Computed values

CaYPd2Si4 (Amm2, No. 38) was studied in DFT (r2SCAN), where its colour parameter L* equals 72, its colour parameter a* equals 1, its CIE b* equals 5 and its chroma in the CIE L*a*b* colour space equals 5.
RbBeCrTe3 (Cmcm, No. 63) was studied in r2SCAN+rVV10, where its net magnetic moment μ equals 0.50 μB/atom.
Ca2Pt6GeAs (Pmmn, No. 59) was studied in DFT (r2SCAN), where its Pt 5d electron count per atom (filled states) equals 9.1, its occupied Pt 5d band centre relative to EF equals -3.28 eV, its Ge 4s electron count per atom (filled states) equals 1.4, its occupied Ge 4s band centre relative to EF equals -9.72 eV, its Ge 4p electron count per atom (filled states) equals 3.0 and its occupied Ge 4p band centre relative to EF equals -4.19 eV.
Within r2SCAN+rVV10, Na6MgBr8 (Fm-3m) is found to have a zz component of the Na electric-field-gradient tensor in its principal axis system of 0.181 ×10²¹ V/m², a quadrupole asymmetry parameter for sodium of 0.61, a modulus of the sodium nuclear quadrupole coupling e²Qq/h of 0.455 MHz, a highest-frequency Na NQR line of 0.241 MHz and a zz component of the Mg electric-field-gradient tensor in its principal axis system of 0.00 ×10²¹ V/m².
Within DFT (r2SCAN), Y2Pd3AuSn4 (P-4m2, No. 115) is found to have a C11 of 124 GPa, a C12 of 72.9 GPa, a C13 of 98.4 GPa, a C33 of 137 GPa and a C66 of 26.4 GPa.
BiCuO2 (P63/mmc) was studied in hybrid DFT (HSE06), where its theoretical smallest direct gap equals 2.699 eV.
Interstitial zirconium in MgZrN2 (R-3m, No. 166) was studied in r2SCAN with HSE06 band edges (remark: further charges may be stable), where its no. of unpaired electrons for defect charge +3 equals 1.
Within r2SCAN with HSE06 band edges, magnesium at the scandium position in Y5ScN6 (C2/m, No. 12) (in the growth that favours it most) is found to have a midgap formation energy of 0.94 eV.